First-principles data

We ran r²SCAN on MgAg$_2$SiS$_4$ (I$\bar{4}$2m, tetragonal) (fixed MgAg$_2$GeS$_4$ cell) (remark: without LO-TO splitting) and found that its highest phonon wavenumber at q = 0 (without LO–TO splitting) is 491 cm⁻¹.
We ran r²SCAN+rVV10 on BaCa$_2$MnSe$_4$ (Cmcm, orthorhombic) (remark: has imaginary modes; without LO-TO splitting) and found that its highest phonon wavenumber at q = 0 (without LO–TO splitting) is 264 cm⁻¹.
When ScCu$_4$In (F$\bar{4}$3m, cubic) (uniaxially strained by +0.8% along [001]) is calculated with r²SCAN (remark: without LO-TO splitting), the highest phonon wavenumber at q = 0 (without LO–TO splitting) is 303 cm⁻¹.
When V$_3$B$_2$ (P4/mbm, tetragonal) is calculated with r²SCAN (remark: without LO-TO splitting), the highest phonon wavenumber at q = 0 (without LO–TO splitting) is 770 cm⁻¹.
When TiZn2Ga (P4/mmm) (on the lattice of VZn2Ga) is calculated with PET-OMat-S (machine-learned potential) (remark: without LO-TO splitting), the highest phonon wavenumber at q = 0 (without LO–TO splitting) is 300 cm⁻¹.
We ran PET-OMat-S (machine-learned potential) on VSn (R$\bar{3}$m, rhombohedral) (fixed SiSn cell) (remark: without LO-TO splitting) and found that its highest phonon wavenumber at q = 0 (without LO–TO splitting) is 310 cm⁻¹.
We ran HSE06 on ordered Ba$_{0.5}$Ca$_{0.5}$As (P$\bar{6}$m2, hexagonal) (uniaxially strained by +2% along [1$\bar{1}$00]) (remark: without LO-TO splitting) and found that its highest phonon wavenumber at q = 0 (without LO–TO splitting) is 229 cm⁻¹.
When BaLaCu4 (P6/mmm) is calculated with HSE12s (remark: without LO-TO splitting), the highest phonon wavenumber at q = 0 (without LO–TO splitting) is 146 cm⁻¹.